crystal & space group & theory & signed inversion gap at the G0W0 level (negative when bands are inverted) [eV] & classification margin from one-shot GW [eV] \\
\hline
rock-salt yttrium monoarsenide & Fm-3m, No. 225 & G0W0 from HSE06 with spin-orbit coupling & 0.89 & 0.89 \\